Calculated properties

compound & space group & case & theory & remark & result \\
\hline
monoclinic HfO2 & - & substitutional Mg impurity at the Hf site adjacent to a substitutional Lu impurity at the Hf site & PBE0 & the host may rearrange around Lu_Hf–Mg_Hf(+2); the host may rearrange around Mg_Hf(+1) & pairing energy for (Lu_Hf–Mg_Hf) (q = +2) from Lu_Hf (q = +1) + Mg_Hf (q = +1) (isolated defects minus complex) 0.56 eV \\
(001) Pt5 Sb1 Se3 surface & Pc, No. 7 & - & r2SCAN & - & specific surface energy 0.69 J/m² \\